compound  space group  theory  result
diiodine tetroxide (IO2)  C2  r2SCAN+rVV10  volume of the conventional unit cell 225.4 Å³; number of atoms in the cell 12
Cu2LaLuO5  Cm  DFT-r2SCAN  unit-cell volume (Z = 2) 232.0 Å³; volume per atom 12.89 Å³
Si8Ti3Zr  Amm2  PET-MAD-S 1.6 (machine-learned potential)  unit cell volume 355.2 Å³; number of formula units Z 2
ordered SrMo0.5W0.5O4  I-4m2  DFT-PBEsol  cell volume V (24 atoms) 398.2 Å³; volume per atom 16.59 Å³
Ag2NiPd9  P4/mmm  DFT-PBEsol  unit cell volume (Z = 1) 174.4 Å³
AlCr2  P-3m1  DFT-r2SCAN  cell volume 40.38 Å³; number of formula units Z 1
Zn4SeTe3  P-4m2  PET-OMAD-S (machine-learned potential)  volume of the unit cell 212.3 Å³; number of formula units Z 1
SmFe3(BO3)4  R32  r2SCAN+U  unit cell volume (hexagonal axes) 606.6 Å³; number of formula units Z 3
Sr2HfZrO6  I4/m  MACE-MPA-0 (machine-learned potential)  unit cell volume (20 atoms) 283.6 Å³; volume per atom 14.18 Å³
Na3MoO4Cl  P4/nmm  vdW-DF3-opt2  unit cell volume (Z = 2) 295.9 Å³
Sn3CdSSe3  R3m  DFT-r2SCAN  cell volume (hexagonal axes, 24 atoms) 618.3 Å³; volume per atom 25.76 Å³
CuIr4Pt3  Fmm2  PET-OMat-S (machine-learned potential)  unit cell volume (32 atoms) 469.7 Å³
ordered Ba0.5Sr1.5ZrS2Te2  Amm2  DFT-r2SCAN  unit-cell volume (28 atoms) 852.7 Å³; volume per atom 30.45 Å³
Pb2Ti5Zn  I4/mmm  DFT-r2SCAN  unit cell volume 298.4 Å³; number of formula units Z 2; volume per atom 18.65 Å³
tantalum(IV) selenide (TaSe2)  P63/mmc  r2SCAN+rVV10  unit cell volume 135.1 Å³; number of atoms in the cell 6
lithium orthophosphate (Li3PO4)  P-43m  MS0  unit cell volume (8 atoms) 74.72 Å³
SrPd3In2  P6mm  DFT-r2SCAN  cell volume V (6 atoms) 127.5 Å³
Cd2Hg  Fmm2  r2SCAN+rVV10  conventional cell volume (36 atoms) 798.8 Å³
LuScSi  I4/mmm  CHGNet 0.3.0 (machine-learned potential)  volume of the unit cell (12 atoms) 263.7 Å³; volume per atom 21.97 Å³
As3Ba2Pt  Fmmm  r2SCAN+rVV10  volume of the unit cell 1302 Å³; number of atoms in the cell 48
Ba2TiPbO6  Amm2  SevenNet-l3i5 (machine-learned potential)  cell volume V (Z = 2) 305.3 Å³; volume per atom 15.26 Å³
K5Sr2P3  I4/mmm  DFT-PBEsol  conventional cell volume 655.5 Å³; number of atoms in the cell 20
GaMgPd2Sr  I-4m2  DFT-r2SCAN  unit-cell volume (Z = 2) 208.6 Å³
GaScN2  R-3m  PET-OMAD-S+D3(BJ) (machine-learned potential)  unit cell volume (hexagonal axes) 120.6 Å³; number of atoms in the cell 12; volume per atom 10.05 Å³